Calculated properties

Compound & Space group & Case & Theory & Remark & Result \\
\hline
MgV$_{6}$Ge$_{6}$ & #191 & - & r2SCAN & - & unscreened Drude plasma energy 2.80 eV; smallest eigenvalue of the unscreened plasma frequency tensor 2.15 eV; energy of the lowest plasmon mode 18.84 eV; solar absorptance of an opaque sample 46 %; luminous transmittance of a 10 nm thick film 25 %; spectral width of the indefinite-permittivity range 0.00 eV \\
KPrSe2 & R-3m & (10-14) surface & r2SCAN+rVV10 & - & specific surface energy 0.48 J/m² \\
Li2TlCrF6 & C2/c & - & r2SCAN+U & - & average electron effective mass 3.60 m_e \\
CsTmBeSe$_{3}$ & #11 & - & HSE06 & 4f levels left out & calculated minimum direct band gap 2.89 eV \\
CsNaTiF$_{6}$ & #57 & - & HSE06 & - & calculated minimum direct band gap 7.06 eV; calculated band gap including spin-orbit coupling 7.05 eV \\
TiGa13Al2As16 & R3 & - & r2SCAN & doubtful: the run may have ended in a false, metastable or unconverged electronic or spin state & largest local magnetic moment (spin contribution) 0.720 Bohr magnetons \\
Ga4Al6BiSb7As2 & P1 & - & r2SCANh & - & calculated band-gap energy 1.58 eV \\
HfRuGe & #189 & (0001) face, Ru$_{3}$Ge$_{2}$ termination above Hf$_{3}$Ge & r2SCAN & - & WF 4.82 eV \\
cubic ZrN(100) on a rhombohedral AlF$_{3}$(10$\bar{1}$4) substrate & - & - & r2SCAN+rVV10 & this method failed a lab check: work of separation & work of separation per unit area 1.03 J/m² \\
NaAgMoBr$_{6}$ & #163 & - & HSE06 & - & calculated band-gap energy 0.90 eV \\
thallium(I) hexafluorophosphate & #166 & - & PET-MAD-S 1.6 (machine-learned potential) & - & lowest ω$_{opt}$(Γ) (< 0 if imaginary) -51.01 cm⁻¹ \\
Mg2Cd5S7 & R3m & - & HSE06 & - & volume per atom 24.7 Å^3/atom \\
palladium diphosphide & #15 & 300 K & r2SCAN & - & 50% quantile of the κ$_{L}$-weighted phonon frequency distribution for a 100 nm grain size 109 cm⁻¹; 90% quantile of the κ$_{L}$-weighted phonon frequency distribution for a 100 nm grain size 203 cm⁻¹ \\
C$_{7}$H$_{5}$Br$_{2}$NO$_{2}$ & #2 & uniaxially strained by -1.5% along [001] & r2SCAN+D3(BJ) & - & directionally averaged hole effective mass (harmonic mean) 2.809 m_e \\
hexagonal La2O3 & P-3m1 & Y on La's site next to a vacancy of La & PBE0 & - & pair binding energy ((Y$_\text{La}$-Va$_\text{La}$)′′′ from Y$_\text{La}^{×}$ + Va$_\text{La}$′′′, isolated defects minus complex) 0.04 eV \\
CsLiAc$_{2}$S$_{4}$ & #63 & - & r2SCAN+rVV10 shifted to the HSE06 gap & - & a-axis refractive index at 589 nm 2.23; refractive index at 589 nm for light polarized along b 2.19; n (E ∥ c, λ = 589 nm) 2.21 \\
Ca2Ni3 & P-3m1 & - & MS-B86bl & - & ΔE$_{f}$ -0.07 eV per atom \\
Y$_{4}$GeAs$_{2}$Se & #10 & - & r2SCAN & - & resistivity × MFP, worst axis 91.5 ×10⁻¹⁶ Ω m² \\
AsP & R3m & - & r2SCAN+rVV10 & - & layer exfoliation energy 13.9 meV Å⁻²; exfoliation energy 79 meV per atom; exfoliation energy without layer relaxation 30.4 meV Å⁻²; vacuum level difference between the two sides of the monolayer 0.47 eV \\
Li$_{3}$Eu$_{2}$NbN$_{4}$ & #15 & - & HSE06 & - & calculated minimum direct band gap 1.79 eV \\
Sr$_{3}$Ni$_{2}$Cu$_{2}$As$_{4}$ & #164 & - & r2SCAN & - & volume per atom 21.0 Å^3/atom \\
Ru$_{2}$GeSi & #4 & (001) face & r2SCAN & may be polar & specific surface energy 2.00 J/m² \\
Rb3BAs2 & C2/c & electrons & r2SCAN + SOC & - & thermopower at 600 K for a doping level of 1e+18 cm⁻³ -609 μV/K; thermopower at 600 K for a doping level of 1e+19 cm⁻³ -413 μV/K; thermopower at 600 K for a doping level of 1e+20 cm⁻³ -229 μV/K; thermopower at 600 K for a doping level of 1e+21 cm⁻³ -74 μV/K \\
Ba2TiS4 & P21/m & interstitial S, in the growth that favours it most & r2SCAN+rVV10 with HSE06 band edges & - & defect formation energy with E$_{F}$ halfway between the VBM and CBM 0.54 eV \\